Task: estimate the DFT-PBEsol result for HfZrTi2O8 (P-42m).
Answer: photon energy at which the absorption coefficient reaches 10 μm⁻¹ 2.777 eV, reflectance (589 nm) 24.13 %, index of refraction at 589 nm 2.931, optical constant k at λ = 589 nm 0.000, index of refraction at 193 nm 2.413 and optical constant k at λ = 193 nm 1.731

Task: estimate the r²SCAN+U result for Ba5Ho8Mn4O21 (I4/m).
Answer: ⟨V_Bader⟩(Ba) 23.3 Å3, ⟨V_Bader⟩(Ho) 12.8 Å3, ⟨V_Bader⟩(Mn) 10.1 Å3 and ⟨V_Bader⟩(O) 13.6 Å3

Task: estimate the DFT (r2SCAN) result for a (10-11) slab of SmPtCd (P-62m).
Answer: surface energy per unit area 1.14 J/m2

Q: What does DFT (r2SCAN) give for alpha-GeTe (R3m)?
A: The E_form is -0.03 eV atom⁻¹.
When it is measured, the formation enthalpy is -33.5 kJ/mol.

Task: estimate the DFT (r2SCAN) result for Ba2V4Te3O18 (C2/c).
Answer: band center of the strongest IR absorption 607 1/cm, IIR of the strongest band 3148 km/mol, sum of infrared (IR) band intensities 24609 km/mol and highest longitudinal-optic (LO) polar mode frequency 972 1/cm

Q: What does r²SCAN+rVV10 give for Cs4K3NaBr8 (R-3m)?
A: The me* is 0.39 m_e.

Task: estimate the DFT (r2SCAN) result for Hf6NS (R-3).
Answer: Drude plasma frequency 2.37 eV, root mean square (RMS) electron velocity on the Fermi surface 3.36 ×10⁵ m/s, figure of merit ρ0λ 30.3 ×10⁻¹⁶ Ω m², minimum plasma energy ħω_p 2.11 eV, largest intraband plasma frequency 2.49 eV and product of bulk resistivity and mean free path (ρ0λ) along the optimal axis 27.6 ×10⁻¹⁶ Ω m²

Task: estimate the DFT (r2SCAN) result for WRh3 (P6_3/mmc) (absolute temperature 300 K).
Answer: median free path ℓ of the phonons that carry heat 22 nm, median group speed of heat-conducting phonon modes 2.3 km/s and median lifetime of heat-carrying phonons 12 ps

Q: What does DFT (r2SCAN) give for CaZn11Al (C2/m)?
A: The mean net atomic charge of Ca from Bader analysis is 1.34 e, the mean net atomic charge of Zn from Bader analysis is -0.21 e and the mean net atomic charge of Al from Bader analysis is 0.93 e.

Q: What does DFT (r2SCAN) give for CuAg4 (P4/nmm)?
A: The DOS at EF is 0.26 per eV per atom.

Task: estimate the r²SCAN+rVV10 shifted to the HSE06 gap result for CuUI6 (C2).
Answer: n (λ = 589 nm, E at 10° to a) 2.28, refractive index at 589 nm at 20° to the c axis 2.62 and real part of the refractive index for E ∥ b at 589 nm 2.68

Q: What does DFT-PBEsol give for BaAuZn2Si (I4mm)?
A: The elastic modulus C33 is 105.7 GPa, the elastic modulus C44 is 43.41 GPa, the orientationally averaged unscreened plasma frequency is 5.196 eV, the basal-plane Drude plasma energy ħω_p is 5.011 eV, the bare c-axis plasma frequency ωp,c is 5.547 eV and the ρ0λ averaged over transport directions is 14.31 10⁻¹⁶ Ω m².

Task: estimate the DFT (r2SCAN) result for ScMgPt2Ga4 (Amm2).
Answer: Vzz(Sc) 4.61 ×10²¹ V/m², asymmetry parameter of the electric field gradient at Sc 0.94, magnitude of the Sc quadrupole coupling constant 24.5 MHz, highest-frequency Sc NQR line 4.75 MHz, Vzz(Mg) 1.73 ×10²¹ V/m² and asymmetry parameter of the electric field gradient at Mg 0.92

Q: What does DFT (r2SCAN) give for LaAl (Pbcm) (remark: metallic, and in good metals electrons carry most of the heat)?
A: The K/μ is 1.58, the longitudinal wave velocity is 4.43 km/s, the speed of sound (transverse waves) is 2.60 km/s, the average elastic wave velocity vm is 2.88 km/s, the Debye temperature is 287 K and the minimum lattice thermal conductivity κ_min is 0.60 W/(m·K).

Task: estimate the DFT (r2SCAN) result for Ti2In2N (R-3m).
Answer: shear modulus 57.6 GPa, elastic modulus 148 GPa, Poisson ratio (ν) 0.28, ρ 6.84 g/cm³, bulk modulus −V(∂P/∂V) 111 GPa and universal anisotropy index A^U 0.52

Q: What does r²SCAN+rVV10 give for KTlTcBr6 (P-31c)?
A: The electron DOS mass mde is 10 m_e, the Nc at 300 K is 8.1e+20 cm^-3, the CB1–CB2 separation within the CBM spin channel is 0.00 eV, the effective mass of a hole (m*h) is 0.81 m_e, the effective hole mass for density of states calculations is 0.75 m_e and the effective density of states in the valence band at 300 K is 1.6e+19 cm^-3.

Q: What does r²SCAN+SOC give for CuGeTe (Pmn21)?
A: The N(E) within ~0.2 eV of EF is 0.444 states/eV per atom.

Q: What does DFT (r2SCAN) give for an YIn3/CdS(000-1) stack?
A: The interfacial energy γ is -0.50 J/m2.

Task: estimate the DFT (r2SCAN) result for Sc2SbSe (Pnma).
Answer: color coordinate L* 66, CIELAB red-green coordinate a* -3, colour coordinate b* -1 and C* value in CIELAB color space 4

Q: What does DFT (r2SCAN) give for Ti2RhAu (P4/mmm)?
A: The Drude plasma frequency is 4.77 eV, the root mean square (RMS) electron velocity on the Fermi surface is 4.46 ×10⁵ m/s, the figure of merit ρ0λ is 10.1 ×10⁻¹⁶ Ω m², the minimum plasma energy ħω_p is 4.40 eV, the largest intraband plasma frequency is 5.44 eV and the product of bulk resistivity and mean free path (ρ0λ) along the optimal axis is 8.42 ×10⁻¹⁶ Ω m².

Q: What does DFT (r2SCAN) give for Sr2ZnS3 (Pnma)?
A: The (∂Eg/∂T)_V at 300 K is -0.51 meV/K, the electron-phonon zero-point renormalization of the band gap (fixed lattice) is -160 meV and the vibrational correction to the static bandgap at 300 K without lattice expansion is -254 meV.

Q: What does r²SCAN+rVV10 give for LiPbPuCl6 (P-31c)?
A: The on-site magnetic moment m_Pu is 4.70 μB.

Q: What does DFT (r2SCAN) give for alpha-terbium(III) sulfide (remark: 4f levels left out)?
A: The energy above the convex hull is 5 meV atom⁻¹ and the ρ is 6.32 g/cm³.
Experimentally, it has a density of 6.35 g/cm³ (orthorhombic).

Q: What does r²SCAN+rVV10 give for CsNb2PS10 (Pc)?
A: The Cs 5p orbital occupancy per atom is 6.0, the centroid of the occupied Cs 5p PDOS (E_VBM = 0) is -8.22 eV, the Nb 4d orbital occupancy per atom is 4.0, the P 3p orbital occupancy per atom is 2.8, the S 3p orbital occupancy per atom is 4.4 and the centroid of the occupied S 3p PDOS (E_VBM = 0) is -3.57 eV.